Compound  Space group  Theory  Remark  Result
orthorhombic GaInPAs  Pmm2  HSE06  -  unit cell volume 96.53 Å³; number of formula units Z 1; volume per atom 24.13 Å³
orthorhombic Cd3SeTe2  Imm2  MS-B86bl  -  unit cell volume (Z = 2) 401.4 Å³; volume per atom 33.45 Å³
cubic Mn3Ga  Fm-3m  PBE  not the ground state  unit cell volume (16 atoms) 190.3 Å³; volume per atom 11.89 Å³
zinc-blende BP  -  PBEsol+D3  -  unit cell volume (8 atoms) 93.25 Å³; volume per atom 11.66 Å³